DyTl$_{3}$ [Pm$\bar{3}$m, cubic]; r2SCAN (remark: 4f moments left out); total spin moment 0.00 μB/formula unit
AgNbS$_{2}$ [P6$_{3}$/mmc, hexagonal]; r2SCAN; magnetic moment per formula unit 0.00 μB
HfCr [P$\bar{6}$m2, hexagonal]; LDA (remark: another spin order may be lower); total magnetic moment per formula unit 1.95 μB
KGdS$_{2}$ [R$\bar{3}$m, rhombohedral]; r2SCAN; total spin moment 0.00 μB/formula unit
AgCuAsO4 [I-4]; SCAN0 (remark: other calculations of this phase find no net moment); magnetic moment 1.00 μB per formula unit
OsSi$_{15}$B$_{8}$P$_{8}$ [C2, monoclinic]; r2SCAN; magnetic moment 0.00 μB/formula unit
Co$_{5}$Al$_{4}$Ge [P4/mmm, tetragonal]; PBEsol (remark: the magnetic order is undecided); total magnetic moment 1.21 μB/formula unit
LuHf$_{2}$N [Cmmm, orthorhombic]; r2SCAN; total spin moment 0.00 μB per formula unit